DFT results

- Rb2AuH5 (I4mm, No. 107), under biaxial strain of +3.6% in the (001) plane: PBEsol lowest optical-branch frequency at the BZ center (negative for an imaginary mode) 57.63 1/cm
- BaAu2Ga2 (I4/mmm, No. 139): PET-OMAD-S (machine-learned potential) lowest optical-branch frequency at the BZ center (negative for an imaginary mode) 54.99 1/cm
- MgIn2SnAs4 (I-42m): LDA lowest optical-branch frequency at the BZ center (negative for an imaginary mode) 53.44 1/cm
- FeSi2 (P4/mmm), +1% uniaxial strain along [001]: PBEsol lowest optical-branch frequency at the BZ center (negative for an imaginary mode) 227.1 1/cm
- CsNaSb (I4/mmm, No. 139): PBEsol lowest optical-branch frequency at the BZ center (negative for an imaginary mode) 35.22 1/cm
- PdRuF6 (R-3), -0.5% biaxial strain in the (0001) plane: SevenNet-0 (machine-learned potential) lowest optical-branch frequency at the BZ center (negative for an imaginary mode) 110.8 1/cm
- Hg2Cd2Se3Te (Pm, No. 6), under biaxial strain of +1.5% in the (100) plane: Stillinger-Weber (force field) lowest optical-branch frequency at the BZ center (negative for an imaginary mode) 51.14 1/cm
- Zr3ON (R-3, No. 148): PBEsol lowest optical-branch frequency at the BZ center (negative for an imaginary mode) 138.4 1/cm, phonon-limited in-plane resistivity ρab at 300 K 87.19 μΩ-cm, ρph(300 K) along c 46.60 μΩ-cm, total EPC strength λ 0.557, electron mean free path (EMFP) at 300 K 2.881 nm